PET-OMAD-S+D3(BJ) (machine-learned potential) gives Sr4Se3S (Pm-3m) a conventional cell volume of 222.8 Å³ and a number of formula units Z of 1. HSEsol predicts that GeSi9 (R3m) has a cell volume (hexagonal axes) of 602.2 Å³ and a number of formula units Z of 3. HSE06 gives InZnBa2 (P4/mmm) a conventional cell volume of 150.1 Å³, a number of atoms in the cell of 4 and a volume per atom of 37.53 Å³. r²SCAN predicts that chalcopyrite copper gallium selenide (I-42d) has a unit cell volume (Z = 4) of 349.0 Å³ and a volume per atom of 21.81 Å³. r²SCAN gives CuKGe (P2_13) a cell volume V (Z = 4) of 290.9 Å³ and a volume per atom of 24.24 Å³. PET-OMat-S (machine-learned potential) gives VRb3SeTe3 (R3m) a unit-cell volume (hexagonal axes) of 1019 Å³ and a number of formula units Z of 3. LDA gives AuCu4In (F-43m) a unit cell volume (24 atoms) of 321.7 Å³. rSCAN gives dirubidium carbonate (P6_3/mcm) a unit cell volume (12 atoms) of 204.7 Å³. r²SCAN+rVV10 gives C5H6N4 (P-1) a unit-cell volume (Z = 2) of 268.2 Å³ and a volume per atom of 8.940 Å³. PET-OMat-S (machine-learned potential) gives Au5Cd (F-43m) a unit cell volume (Z = 4) of 473.7 Å³ and a volume per atom of 19.74 Å³. r²SCAN+D4 gives Rb2Mg2PBi (P4mm) a unit cell volume (6 atoms) of 185.6 Å³. r²SCAN predicts that CeMg2Rh (Cmcm) has a conventional cell volume (Z = 4) of 357.1 Å³. PBEsol predicts that K6OTe2 (Fm-3m) has a volume of the conventional unit cell of 1182 Å³, a number of atoms in the cell of 36 and a volume per atom of 32.82 Å³. r²SCAN gives TcLiN2 (P6_3/mmc) a unit-cell volume (8 atoms) of 72.08 Å³ and a volume per atom of 9.010 Å³. r²SCAN predicts that Ga2RhMg3Ho3H (Amm2) has a unit cell volume of 390.2 Å³ and a number of atoms in the cell of 20. GFN1-xTB (tight binding) predicts that Al3GaIn3P7 (R3m) has a cell volume (hexagonal axes, Z = 3) of 991.7 Å³. r²SCAN+D3(BJ) predicts that Hf2ZrS6 (P-31m) has a volume of the conventional unit cell of 201.2 Å³ and a number of atoms in the cell of 9. HSE06 predicts that RhCu2In (Cmmm) has a cell volume V (8 atoms) of 115.1 Å³. r²SCAN+U+rVV10 gives Hg3CrSe2F6 (P-3m1) a unit cell volume of 220.6 Å³ and a number of formula units Z of 1. optB86b-vdW gives Ni2La2Ca4SrBa (I4/mmm) a volume of the unit cell of 708.2 Å³ and a number of formula units Z of 2. r²SCAN+SOC predicts that Li2ZnGeTe4 (I-4) has a cell volume V (16 atoms) of 480.5 Å³. PBEsol predicts that B2 NiGa (Pm-3m) has a conventional cell volume of 23.72 Å³ and a number of formula units Z of 1. HSE06 gives Ga6HfZr (P4/mmm) a volume of the unit cell of 136.8 Å³ and a number of atoms in the cell of 8. r²SCAN+U predicts that Ti2Mn3Co3O16 (Cm) has a unit-cell volume (Z = 2) of 488.6 Å³.